DFT results

Within DFT (r2SCAN), Rb$_2$MnFeS$_4$ (C2, no. 5) (remark: the magnetic order is undecided) is found to have a magnetic moment of 0.00 μB per formula unit. Na$_2$CoO$_2$F (P$\bar{3}$m1, no. 164) was studied in DFT (r2SCAN), where its magnetic moment equals 0.00 μB per formula unit. Ce$_5$Th$_3$N$_8$ (R$\bar{3}$m, no. 166) was studied in DFT (r2SCAN), where its magnetic moment equals 4.23 μB per formula unit. Sc4Os7Ge6 (Im-3m) was studied in DFT (r2SCAN), where its magnetic moment equals 1.19 μB per formula unit.